BaLa2O2 [I4/mmm]; r2SCAN+rVV10; 5p orbital population per Ba atom (occupied states) 6.0; occupied Ba 5p band center relative to the Fermi level -14.54 eV; 5d orbital population per La atom (occupied states) 1.4; occupied La 5d band center relative to the Fermi level -3.86 eV; 4f orbital population per La atom (occupied states) 0.2; occupied La 4f band center relative to the Fermi level -4.44 eV
V4Si9 [C222]; r²SCAN; E_form -0.35 eV atom⁻¹
ErTaO4 [C2/c], 600 K; r²SCAN; phononic part of the thermal conductivity for heat flow along the crystallographic a axis 3.7 W m-1 K-1; b-direction phonon thermal conductivity k_ph 2.5 W m-1 K-1; lattice thermal conductivity along the c axis 3.6 W m-1 K-1
BaP2O6 [P212121], O and P on each other's sites, charge: 0; r²SCAN (remark: ends as another defect, in which an exchanged atom lies far from the site that it was given); formation energy of a close antisite pair 7.20 eV
D022 NbPd3 [I4/mmm], Cd at the Nb position (Cd(Nb)), 11.1% Cd substitution; LDA; density of states N(E) averaged over approximately E_F ± 0.4 eV 0.537 states/eV per atom
Hf3NiSi3 [C2/m]; r²SCAN; Fermi-level density of states g(E_F) in the presence of SOC 0.37 per eV per atom; cohesive energy E_c including the spin-orbit interaction 6.12 eV atom⁻¹
SbBO3 [P-1]; r2SCAN+rVV10; magnitude of C_Q(B) 2.63 MHz; frequency of the uppermost B NQR line 1.33 MHz
YFeAl4 [Pmma], Ti at the Y position (Ti(Y)), 1-in-4 replacement; GGA-PBEsol; substitution energy E_sub 1.41 eV
HfTiAs2 [P63mc]; r²SCAN; occupied As 4p band center relative to the Fermi level -3.94 eV
SrO3 [Aea2], Cl on O's site, site 8b at 0.12 0.14 0.62; r2SCAN with HSE06 band edges (remark: further charges may be stable); unpaired electron count at charge 0 1; unpaired electron count at charge -1 0.00
DySBr [Pmmn]; LDA; magnetization M 1.67 μ_B/atom
Zr6Ge2N [P-31m], under biaxial strain of -2% in the (11-20) plane; HSE06; density of states N(E) averaged over approximately E_F ± 0.2 eV 0.473 states/eV per atom; energy difference ΔE with respect to the unstrained lattice 5.082 meV/atom; avg. in-plane stress (+ = tension) -2.560 GPa